crystal & symmetry & functional & result & lab value \\
\hline
Hf$_2$FePtBi$_2$ & I$\bar{4}$2d, no. 122 & HSE06 & theoretical least direct gap 0.71 eV; theoretical band gap with spin-orbit coupling 0.67 eV; theoretical least direct gap with spin-orbit coupling 0.67 eV & - \\
Ag$_3$Sc$_3$ZrS$_8$ & R$\bar{3}$m, no. 166 & r2SCAN & theoretical least direct gap 1.58 eV & - \\
scheelite-type CaSeO$_4$ & - & HSE06+D3 & theoretical least direct gap 6.08 eV; theoretical band gap with spin-orbit coupling 6.03 eV; density 4.19 g/cm³; energy above competing phases -113 meV/atom & density = 3.93 g/cm³ (tetragonal) \\
Cs3MnF7 & P4/mbm & r²SCAN+U & theoretical least direct gap 2.61 eV & - \\
Li$_2$RaSe$_2$ & I4/mmm, no. 139 & HSE06 & theoretical least direct gap 2.84 eV; theoretical band gap with spin-orbit coupling 2.73 eV; theoretical least direct gap with spin-orbit coupling 2.73 eV & - \\
Cs$_2$HgSn$_3$S$_8$ & P2$_1$2$_1$2$_1$, no. 19 & HSE06 & theoretical least direct gap 2.92 eV & band gap = 2.72 eV (orthorhombic) \\
ZnBeSe$_2$ & P$\bar{4}$m2, no. 115 & HSE06 & theoretical least direct gap 3.51 eV; theoretical band gap with spin-orbit coupling 3.36 eV; theoretical least direct gap with spin-orbit coupling 3.36 eV & - \\
KBa$_2$FeGe$_2$O$_8$ & P$\bar{3}$m1, no. 164 & r²SCAN+U & theoretical least direct gap 2.41 eV & - \\
C$_{16}$H$_{10}$CdN$_6$S$_2$ & P$\bar{1}$, no. 2 & HSE06 & theoretical least direct gap 3.33 eV; theoretical band gap with spin-orbit coupling 3.23 eV & - \\
Fr$_2$NaCmBr$_6$ & Fm$\bar{3}$m, no. 225 & HSE06 & theoretical least direct gap 5.34 eV; theoretical band gap with spin-orbit coupling 5.04 eV & - \\
Y$_3$AlO$_6$ & Cmc2$_1$, no. 36 & HSE06 & theoretical least direct gap 6.24 eV; density 4.98 g/cm³; energy above competing phases 18 meV/atom & - \\
Bi$_2$Te$_3$ & P$\bar{3}$m1, no. 164 & r²SCAN+rVV10 & theoretical least direct gap 0.86 eV; theoretical band gap with spin-orbit coupling 0.10 eV & Bi2Te3 (R-3m): smallest direct gap = 0.18 eV; Bi2Te3 (phase not stated): band gap = 0.15 eV (approximate value) \\